First-principles data

Crystal; Symmetry; Theory; Volume of the unit cell [Å³]; Number of formula units Z
Hf2ScN3; Immm; PBEsol; 134.8; 2